Computed values

Crystal	Space group	System	Method	Remark	Result
In3LuC3	P63/mmc	-	HSE06 hybrid DFT	-	computed Eg (direct) 0.991 eV; directionally averaged hole effective mass (harmonic mean) 0.207 m₀
AuV6Sb	Pm-3	-	r2SCAN meta-GGA	-	interband contribution to ε2 at 3 eV 19; interband contribution to ε2 at 5 eV 8.1
NaBi2TaO6	Pa-3	(111) surface	r2SCAN meta-GGA	perhaps lowered by a distortion	surface energy γ 0.76 J/m^2
Ag4MgSc	C2/m	-	r2SCAN meta-GGA	-	E_f -0.19 eV atom⁻¹
Sn2LiNa3O6	P1	-	HSE06 hybrid DFT	doubtful: it includes the strain energy of another functional's geometry	mixing energy relative to Na2SnO3 and Li2SnO3 in the C2/c structure 18.12 meV/atom
InAl2Y6Ag3	Immm	-	rev-vdW-DF2	-	electronic DOS in a window of about ±0.4 eV centered on the Fermi energy 0.792 states/eV per atom
NaLiUBr6	P-31c	-	r2SCAN+U	-	net spin moment 0.22 Bohr magnetons per atom
Sn2ZnBeAs4	I-4	-	HSE06 hybrid DFT	-	computed Eg 1.21 eV